DFT results

Within SCAN, CsRbNa2Cd2O4 (C2) is found to have a computed band gap of 1.75 eV.